Calculated properties

Within a test of r2SCAN+U's magnetic order (no splitting calculated), Mn2NiO6 (space group P42/mnm, No. 136) (remark: not an altermagnet) is found to have a mean altermagnetic splitting in HSE06 of 0.000 eV.
Within a test of r2SCAN+U's magnetic order (no splitting calculated), NiAsO4 (space group P21/c) (remark: not an altermagnet) is found to have a mean altermagnetic splitting in HSE06 of 0.000 eV.